{"formula": "HfIrGe2", "sg": "P4/nmm", "xc": "PET-OMat-S (machine-learned potential)", "lowest optical phonon at the zone centre (negative if imaginary) [cm⁻¹]": 66.09}
{"formula": "In2GaAlP4", "sg": "Cm", "case": "-3.6% biaxial strain in the (100) plane, other dimensions held", "xc": "PBEsol", "lowest optical phonon at the zone centre (negative if imaginary) [cm⁻¹]": 48.09}
{"formula": "La4Li4SiGe3", "sg": "C2", "xc": "PET-MAD-S 1.6 (machine-learned potential)", "lowest optical phonon at the zone centre (negative if imaginary) [cm⁻¹]": 42.86}
{"formula": "Cs2NaAlF6", "sg": "Fm-3m", "xc": "vdW-DF-cx", "lowest optical phonon at the zone centre (negative if imaginary) [cm⁻¹]": 87.72}